At the r2SCAN meta-GGA level, conichalcite (CaCu(AsO4)(OH)) (T = 600 K) shows an intragranular κ_lat along the a axis (grain size 100 nm) of 1.9 W/(m·K), an intragrain lattice thermal conductivity along b for a grain size of 100 nm of 1.7 W/(m·K) and a single-grain lattice thermal conductivity κ_l (c axis, 100 nm grain) of 1.2 W/(m·K).

According to r2SCAN meta-GGA, RbZnBe3F9 [P-6c2] (at 300 K) has an intragranular κ_lat along the a axis (grain size 100 nm) of 0.90 W/(m·K) and an intragrain lattice thermal conductivity along b for a grain size of 100 nm of 0.90 W/(m·K).

According to r²SCAN+rVV10, the lanthanum bismuth sulfide LaBiS3 [P2_1/m] (T = 600 K) has an intragranular κ_lat along the a axis (grain size 100 nm) of 0.69 W/(m·K), an intragrain lattice thermal conductivity along b for a grain size of 100 nm of 1.3 W/(m·K) and a single-grain lattice thermal conductivity κ_l (c axis, 100 nm grain) of 0.91 W/(m·K).

At the r2SCAN meta-GGA level, the yttrium tin fluoride YSnF7 [P2_1/c] (T = 600 K) shows an intragranular κ_lat along the a axis (grain size 100 nm) of 1.4 W/(m·K), an intragrain lattice thermal conductivity along b for a grain size of 100 nm of 1.4 W/(m·K) and a single-grain lattice thermal conductivity κ_l (c axis, 100 nm grain) of 1.4 W/(m·K).

According to r²SCAN+rVV10, AgCuSb2Se4 [C2] (at 300 K) has an intragranular κ_lat along the a axis (grain size 100 nm) of 0.63 W/(m·K), an intragrain lattice thermal conductivity along b for a grain size of 100 nm of 0.46 W/(m·K) and a single-grain lattice thermal conductivity κ_l (c axis, 100 nm grain) of 0.77 W/(m·K).

At the r²SCAN+rVV10 level, o'-P2O5 (T = 600 K) shows an intragranular κ_lat along the a axis (grain size 100 nm) of 1.8 W/(m·K), an intragrain lattice thermal conductivity along b for a grain size of 100 nm of 6.4 W/(m·K) and a single-grain lattice thermal conductivity κ_l (c axis, 100 nm grain) of 2.6 W/(m·K).

According to r2SCAN meta-GGA, the strontium bismuth fluoride SrBiF7 [P2_1/m] (T = 300 K) has an intragranular κ_lat along the a axis (grain size 100 nm) of 0.73 W/(m·K), an intragrain lattice thermal conductivity along b for a grain size of 100 nm of 0.76 W/(m·K) and a single-grain lattice thermal conductivity κ_l (c axis, 100 nm grain) of 0.89 W/(m·K).

According to r2SCAN meta-GGA, KSnPS4 [P2_1/c] (T = 300 K) has an intragranular κ_lat along the a axis (grain size 100 nm) of 0.40 W/(m·K), an intragrain lattice thermal conductivity along b for a grain size of 100 nm of 0.46 W/(m·K) and a single-grain lattice thermal conductivity κ_l (c axis, 100 nm grain) of 0.31 W/(m·K).

According to r²SCAN+rVV10, Cs2GeS4 [C2/m] (T = 300 K) has an intragranular κ_lat along the a axis (grain size 100 nm) of 0.59 W/(m·K), an intragrain lattice thermal conductivity along b for a grain size of 100 nm of 0.64 W/(m·K) and a single-grain lattice thermal conductivity κ_l (c axis, 100 nm grain) of 0.48 W/(m·K).

According to r2SCAN meta-GGA, CaTeO4 [Pbcn] (T = 600 K) has an intragranular κ_lat along the a axis (grain size 100 nm) of 2.0 W/(m·K), an intragrain lattice thermal conductivity along b for a grain size of 100 nm of 1.7 W/(m·K) and a single-grain lattice thermal conductivity κ_l (c axis, 100 nm grain) of 3.0 W/(m·K).

At the r2SCAN meta-GGA level, Be2Si2AsP3 [C2] (at 600 K) shows an intragranular κ_lat along the a axis (grain size 100 nm) of 13 W/(m·K), an intragrain lattice thermal conductivity along b for a grain size of 100 nm of 13 W/(m·K) and a single-grain lattice thermal conductivity κ_l (c axis, 100 nm grain) of 14 W/(m·K).

At the r2SCAN meta-GGA level, the zinc indium chromium selenide ZnInCrSe4 [Imma] (T = 300 K) shows an intragranular κ_lat along the a axis (grain size 100 nm) of 2.6 W/(m·K), an intragrain lattice thermal conductivity along b for a grain size of 100 nm of 2.3 W/(m·K) and a single-grain lattice thermal conductivity κ_l (c axis, 100 nm grain) of 2.2 W/(m·K).

According to r2SCAN meta-GGA, the barium tantalum tungsten oxide Ba4Ta2WO12 [R3m] (T = 600 K) has an intragranular κ_lat along the a axis (grain size 100 nm) of 2.0 W/(m·K), an intragrain lattice thermal conductivity along b for a grain size of 100 nm of 2.0 W/(m·K) and a single-grain lattice thermal conductivity κ_l (c axis, 100 nm grain) of 1.1 W/(m·K).

At the r2SCAN meta-GGA level, the strontium zinc sulfide Sr2ZnS3 [Pnma] (T = 300 K) shows an intragranular κ_lat along the a axis (grain size 100 nm) of 1.3 W/(m·K), an intragrain lattice thermal conductivity along b for a grain size of 100 nm of 2.4 W/(m·K) and a single-grain lattice thermal conductivity κ_l (c axis, 100 nm grain) of 1.1 W/(m·K).

At the r2SCAN meta-GGA level, the calcium tantalum oxide CaTa2O6 [C2/m] (T = 600 K) shows an intragranular κ_lat along the a axis (grain size 100 nm) of 2.5 W/(m·K), an intragrain lattice thermal conductivity along b for a grain size of 100 nm of 4.8 W/(m·K) and a single-grain lattice thermal conductivity κ_l (c axis, 100 nm grain) of 1.9 W/(m·K).

According to r2SCAN meta-GGA, Ce3AgSiS7 [P6_3] (T = 600 K) has an intragranular κ_lat along the a axis (grain size 100 nm) of 0.68 W/(m·K), an intragrain lattice thermal conductivity along b for a grain size of 100 nm of 0.68 W/(m·K) and a single-grain lattice thermal conductivity κ_l (c axis, 100 nm grain) of 1.4 W/(m·K).

At the r2SCAN meta-GGA level, Y3AuO6 [P-1] (at 300 K) shows an intragranular κ_lat along the a axis (grain size 100 nm) of 5.2 W/(m·K), an intragrain lattice thermal conductivity along b for a grain size of 100 nm of 5.6 W/(m·K) and a single-grain lattice thermal conductivity κ_l (c axis, 100 nm grain) of 4.2 W/(m·K).

At the r²SCAN+rVV10 level, TlTbSe2 [R-3m] (at 300 K) shows an intragranular κ_lat along the a axis (grain size 100 nm) of 1.4 W/(m·K), an intragrain lattice thermal conductivity along b for a grain size of 100 nm of 1.4 W/(m·K) and a single-grain lattice thermal conductivity κ_l (c axis, 100 nm grain) of 0.83 W/(m·K).

According to r2SCAN meta-GGA, ErZnAsO [P4/nmm] (T = 300 K) has an intragranular κ_lat along the a axis (grain size 100 nm) of 5.3 W/(m·K), an intragrain lattice thermal conductivity along b for a grain size of 100 nm of 5.3 W/(m·K) and a single-grain lattice thermal conductivity κ_l (c axis, 100 nm grain) of 1.3 W/(m·K).

According to r2SCAN meta-GGA, Y3O2F5 [Pnma] (T = 600 K) has an intragranular κ_lat along the a axis (grain size 100 nm) of 2.0 W/(m·K), an intragrain lattice thermal conductivity along b for a grain size of 100 nm of 1.3 W/(m·K) and a single-grain lattice thermal conductivity κ_l (c axis, 100 nm grain) of 1.6 W/(m·K).

At the r²SCAN+rVV10 level, Rb2TeSe4 [C2/m] (at 300 K) shows an intragranular κ_lat along the a axis (grain size 100 nm) of 0.88 W/(m·K), an intragrain lattice thermal conductivity along b for a grain size of 100 nm of 0.72 W/(m·K) and a single-grain lattice thermal conductivity κ_l (c axis, 100 nm grain) of 1.2 W/(m·K).

According to r²SCAN+U, the vanadium oxide VO2 [C2/m] (T = 600 K) has an intragranular κ_lat along the a axis (grain size 100 nm) of 4.8 W/(m·K), an intragrain lattice thermal conductivity along b for a grain size of 100 nm of 8.0 W/(m·K) and a single-grain lattice thermal conductivity κ_l (c axis, 100 nm grain) of 8.6 W/(m·K).

According to r²SCAN+rVV10, EuIBr [Pnma] (T = 300 K) has an intragranular κ_lat along the a axis (grain size 100 nm) of 0.77 W/(m·K), an intragrain lattice thermal conductivity along b for a grain size of 100 nm of 0.75 W/(m·K) and a single-grain lattice thermal conductivity κ_l (c axis, 100 nm grain) of 0.70 W/(m·K).

According to r2SCAN meta-GGA, CaZnGe2O6 [C2/c] (at 300 K) has an intragranular κ_lat along the a axis (grain size 100 nm) of 3.4 W/(m·K), an intragrain lattice thermal conductivity along b for a grain size of 100 nm of 3.3 W/(m·K) and a single-grain lattice thermal conductivity κ_l (c axis, 100 nm grain) of 5.1 W/(m·K).